DFT results

phonons at Γ and the response to a field (PBEsol) predicts that silver thulium telluride (AgTmTe2) [#164] has a relative permittivity εr (static, AMSET input) of 27.4 and an effective polar phonon frequency in energy units of 16 meV.
phonons at Γ and the response to a field (r²SCAN+rVV10) predicts that BeIBr [#65] (temperature: 300, carriers: holes, doping: 19) has a relative permittivity εr (static, AMSET input) of 4.1 and an effective polar phonon frequency in energy units of 62 meV.
phonons at Γ and the response to a field (r²SCAN) predicts that lithium rhodium sulfide (LiRhS2) [#164] (temperature: 300, bands: hse06, carriers: holes, doping: 19) has a relative permittivity εr (static, AMSET input) of 16.6 and an effective polar phonon frequency in energy units of 42 meV.
phonons at Γ and the response to a field (r²SCAN) gives Al4O2(BO4)(BO3) [Cmc21] (temperature: 300, bands: hse06, carriers: holes, doping: 19) a relative permittivity εr (static, AMSET input) of 6.6 and an effective polar phonon frequency in energy units of 86 meV.
phonons at Γ and the response to a field (r²SCAN+rVV10) gives PdBr2 [Pnnm] (temperature: 600, carriers: electrons, doping: 21) a relative permittivity εr (static, AMSET input) of 10.0 and an effective polar phonon frequency in energy units of 15 meV.